## Au2 Ba1 F8 (I-4)
DFT (r2SCAN) results
remark: signs depend on the cell's orientation
SHG tensor component d31: -0.61 pm/V
SHG tensor component d14: -0.37 pm/V

## Dy3 Ga1 Te2 (C2/m), temperature: 300
Boltzmann equation in r2SCAN results
remark: without scattering by electrons; metallic, and in good metals electrons carry most of the heat; the lattice part leaves out scattering by electrons, so may be too high
average κL at room temperature (BTE, r2SCAN): 7.93 W/(m·K)
300 K lattice thermal conductivity (LTC) in the lowest-κ direction from r2SCAN Boltzmann transport calculations: 7.38 W/(m·K)
κL anisotropy (max/min) at room temperature from the r²SCAN phonon BTE: 1.18